C₆H₈CdI₂N₄ [#15], (100) surface, top layer H, then C
functional: r2SCAN+rVV10
outer atoms move out from slab middle (H): -0.01 Å

half-Heusler VRuSb, (110) surface, top layer VRuSb, then VRuSb
functional: r2SCAN
outer atoms move out from slab middle (V): -0.22 Å
outer atoms move out from slab middle (Ru): -0.20 Å
outer atoms move out from slab middle (Sb): 0.28 Å

Rh2FeSb [I4/mmm], (101) surface, ending in half a plane of Fe over Rh
functional: r2SCAN
outer atoms move out from slab middle (Fe): -0.28 Å

Zn₃(BO₃)₂ [#2], (001) surface, top layer O, then ZnB
functional: r2SCAN
outer atoms move out from slab middle (O): -0.28 Å

WNiP₂ [#194], (101̄4) surface, top layer P, then P and W₂Ni₂
functional: r2SCAN
outer atoms move out from slab middle (P): 0.02 Å

TmCuGe [#194], (101̄0) surface, top layer half a plane of Tm, then CuGe
functional: r2SCAN
outer atoms move out from slab middle (Tm): -0.36 Å

HgSn₃SbP [#11], (101̄) surface, top layer Hg, then Sn and SnSb
functional: r2SCAN+rVV10
outer atoms move out from slab middle (Hg): 0.17 Å

CdInPSe [#160], (112̄0) surface, top layer CdInPSe, then CdInPSe
functional: r2SCAN+rVV10
outer atoms move out from slab middle (In): -0.54 Å
outer atoms move out from slab middle (Se): 0.27 Å
outer atoms move out from slab middle (Cd): -0.39 Å
outer atoms move out from slab middle (P): 0.20 Å